First-principles data

crystal & space group & functional & result \\
\hline
Ca$_4$P$_6$N$_{12}$S & I$\bar{4}$3m & DFT (r2SCAN) & unit cell volume (Z = 2) 650.0 Å³ \\
TiNbNi intermetallic & I4mm & r2SCAN+rVV10 & cell volume V (6 atoms) 89.83 Å³ \\